DFT results

BaCo2O6 [P-31m, no. 162]; GGA-PBEsol; C13 66.88 GPa; C33 134.6 GPa; C44 35.84 GPa; maximum phonon frequency at Γ (simulation cell) 666.6 cm-1; maximum spin magnetic moment on a single atom 1.138 μ_B; Poisson's ratio νH in the Hill approximation 0.332
Cs2K2HgSb2 [R-3m, no. 166]; LDA; C13 10.59 GPa; C33 45.00 GPa; C44 2.16 GPa; Poisson's ratio νH in the Hill approximation 0.362; polycrystalline longitudinal sound velocity 2.339 km s⁻¹; polycrystalline shear wave velocity 1.087 km s⁻¹